Simulation summary

Formula	Space group	Method	L* value	CIELAB red-green coordinate a*	CIE 1976 b* coordinate	C*ab
Sc11Ir4	Fm-3m	DFT-r2SCAN	73	0.00	0.00	0.00
Y3Pd5Cu2	P4/mbm	DFT-r2SCAN	79	-1	8	8
Nb2RuB2	P4/mnc	DFT-r2SCAN	77	2	1	2